Simulation summary

At the PBEsol+DMFT level, FeCoSe3 (space group Cmc21) shows a linear specific heat coefficient γ of 10.285 mJ/(mol K²).
At the r2SCAN, harmonic level, CrB-type ScSi (space group Cmcm, No. 63) shows a band-edge frequency ratio f_upper/f_lower of the first phononic bandgap calculated with r2SCAN (1 if no gap exists) of 1, a zero-point vibrational energy (ZPVE) from the r2SCAN meta-GGA of 47.4 meV/atom and a r2SCAN vibrational entropy at 298 K of 45.6 J/(mol K).
According to r²SCAN, VMnIrAl (space group F-43m, No. 216) has an energy above the convex hull of 51 meV/atom, an atomization energy per atom of 5.23 eV atom⁻¹, a D(E_F) of 0.11 per eV per atom, an unenhanced Sommerfeld coefficient γ of 1.04 mJ/(mol K²), a mass density of 10.63 g/cm3 and a formation energy per atom including spin-orbit coupling of -0.578 eV atom⁻¹.
At the PBEsol+DMFT level, an ultrathin sheet of PdV2Te6 (space group C2/m, No. 12) (layer count 2) shows a linear specific heat coefficient γ of 62.766 mJ/(mol K²).
According to r2SCAN, harmonic, CuCd2InSe4 (space group I-42m, No. 121) has a band-edge frequency ratio f_upper/f_lower of the first phononic bandgap calculated with r2SCAN (1 if no gap exists) of 1.15, a zero-point vibrational energy (ZPVE) from the r2SCAN meta-GGA of 23.9 meV/atom and a r2SCAN vibrational entropy at 298 K of 331.2 J/(mol K).
At the r²SCAN level, LiTiO(PO4) (space group Pnma, No. 62) shows a C_v(50 K) of 12.0 J/(mol K), a C_v(100 K) of 46.4 J/(mol K), a C_v(200 K) of 101.6 J/(mol K), a C_v(298 K) of 132.8 J/(mol K), a C_v(600 K) of 174.4 J/(mol K) and a C_v(1000 K) of 189.6 J/(mol K).
According to r2SCAN, quasi-harmonic to first order, at constant pressure, with the electrons' part, if any, rocksalt TiN has a r2SCAN-calculated heat capacity Cp at 300 K of 37.8 J/(mol K). Experimentally, it has a heat capacity of 37.1 J/(mol K) (298.15 K).
At the r2SCAN, quasi-harmonic to first order, at constant pressure, with the electrons' part, if any level, Sr2Hf7O16 (space group R-3, No. 148) shows a r2SCAN-calculated heat capacity Cp at 300 K of 492 J/(mol K).
According to r²SCAN, CuGa4 (space group Cmmm, No. 65) has an energy above the convex hull of 65 meV/atom, an atomization energy per atom of 3.05 eV atom⁻¹, a D(E_F) of 0.33 per eV per atom, an unenhanced Sommerfeld coefficient γ of 3.85 mJ/(mol K²) and a mass density of 6.67 g/cm3.
At the r²SCAN level, Al2CO (space group P-4m2, No. 115) shows a lattice vibrational entropy at 50 K of 0.8 J/(mol K), a lattice vibrational entropy at 100 K of 6.4 J/(mol K), a lattice vibrational entropy at 200 K of 27.2 J/(mol K), a lattice vibrational entropy at 298 K of 49.6 J/(mol K), a lattice vibrational entropy at 600 K of 104.4 J/(mol K) and a lattice vibrational entropy at 1000 K of 151.6 J/(mol K).
At the r²SCAN level, BaMn2P2 (space group I4/mmm, No. 139) shows a lattice vibrational entropy at 50 K of 18.0 J/(mol K), a lattice vibrational entropy at 100 K of 54.0 J/(mol K), a lattice vibrational entropy at 200 K of 116.5 J/(mol K), a lattice vibrational entropy at 298 K of 160.5 J/(mol K), a lattice vibrational entropy at 600 K of 244.0 J/(mol K) and a lattice vibrational entropy at 1000 K of 307.0 J/(mol K).
According to GGA-PBEsol, delafossite CuGaO2 (space group R-3m, No. 166) has a 298.15 K entropy of 83.16 J/(mol K). Experimentally, it has a standard entropy of 83.3 J/(mol K) (298 K).
At the PBEsol+DMFT level, the (010) surface of NbPtSi (space group Pnma) (3.8 Å film) shows a linear specific heat coefficient γ of 5.541 mJ/(mol K²).
At the r²SCAN level, NaCu3V4O12 (space group Im-3) shows an energy above the convex hull of 33 meV/atom, an atomization energy per atom of 5.31 eV atom⁻¹, a D(E_F) of 0.24 per eV per atom, an unenhanced Sommerfeld coefficient γ of 11.2 mJ/(mol K²) and a mass density of 5.37 g/cm3.
According to r²SCAN, CaCrO4 (space group I41/a, No. 88) has a lattice vibrational entropy at 50 K of 6.0 J/(mol K), a lattice vibrational entropy at 100 K of 28.2 J/(mol K), a lattice vibrational entropy at 200 K of 76.2 J/(mol K), a lattice vibrational entropy at 298 K of 115.8 J/(mol K), a lattice vibrational entropy at 600 K of 202.2 J/(mol K) and a lattice vibrational entropy at 1000 K of 273.6 J/(mol K). As measured, CaCrO4 (tetragonal, I41/amd) has a standard entropy of 134 J/(mol K).
At the PET-MAD, harmonic, at constant volume, on a structure that the potential relaxed and DFT didn't level, Bi2NiSiS6 (space group P21/c) shows a harmonic heat capacity at 298 K by a learned potential of 222 J/(mol K).
According to PBEsol+DMFT, RhAl3 (space group Pm-3n, No. 223) has a linear specific heat coefficient γ of 1.608 mJ/(mol K²).
At the r2SCAN+U level, Ac3NiAl2O9 (space group P-3m1, No. 164) shows an energy above the convex hull of 30 meV/atom, a D(E_F) of 0.12 per eV per atom, an unenhanced Sommerfeld coefficient γ of 4.2 mJ/(mol K²), a mass density of 8.87 g/cm3 and a formation energy per atom including spin-orbit coupling of -3.250 eV atom⁻¹.
According to r²SCAN, Ni2Rh4Sn2B (space group I4/mmm) has an energy above the convex hull of 9 meV/atom, an atomization energy per atom of 5.24 eV atom⁻¹, a D(E_F) of 0.54 per eV per atom, an unenhanced Sommerfeld coefficient γ of 11.43 mJ/(mol K²), a mass density of 10.55 g/cm3 and a formation energy per atom including spin-orbit coupling of -0.373 eV atom⁻¹.
According to r²SCAN, Y4In5Ga2 (space group P2/m) has an energy above the convex hull of 68 meV/atom, an atomization energy per atom of 3.70 eV atom⁻¹, a D(E_F) of 0.51 per eV per atom, an unenhanced Sommerfeld coefficient γ of 13.1 mJ/(mol K²) and a mass density of 6.51 g/cm3.
According to PBEsol+DMFT, Hf2Co6B (space group Fm-3m, No. 225) (+1.5% equibiaxial strain in (001), other strain components zero) has a linear specific heat coefficient γ of 34.965 mJ/(mol K²).
At the PET-MAD, by thermodynamic integration level, Heusler ScPd2Al (space group Fm-3m, No. 225) shows a uMLIP-predicted melting point of 1585 K, a uMLIP-predicted latent heat of melting of 84.4 kJ/mol and a volume change on melting (universal potential) of 6.4 %.
According to r2SCAN+rVV10, AlAsSe3 (space group C2/m, No. 12) has a C_v(50 K) of 42.5 J/(mol K), a C_v(100 K) of 77.0 J/(mol K), a C_v(200 K) of 106.5 J/(mol K), a C_v(298 K) of 115.5 J/(mol K), a C_v(600 K) of 122.5 J/(mol K) and a C_v(1000 K) of 124.0 J/(mol K).
At the r²SCAN level, MnNi3Ge2 (space group P63/mmc, No. 194) shows an energy above the convex hull of 29 meV/atom, an atomization energy per atom of 4.43 eV atom⁻¹, a D(E_F) of 0.56 per eV per atom, an unenhanced Sommerfeld coefficient γ of 7.98 mJ/(mol K²) and a mass density of 8.41 g/cm3.